Simulation summary

| Crystal | Symmetry | Case | Method | Remark | VBM depth below vacuum [eV] |
|---|---|---|---|---|---|
| cadmium(II) chloride | R-3m, #166 | two-dimensional structure, 4-layer-thick film | r2SCAN | - | 8.34 |
| MoSTe | R3m, #160 | two-dimensional structure, 1 monolayer | HSE06@PBE | doubtful | 6.12 |
| cadmium tetraphosphide(010) surface | P2_1/c, #14 | 10.2 Å thin film | HSE06 | doubtful: the cells may differ in a second way, such as a distortion that only some of them made, so their differences needn't come from the stated change | 4.96 |
| In2GaAsSb2(11-20) surface | P3m1, #156 | 4.5 Å thin film | LDA | - | 5.05 |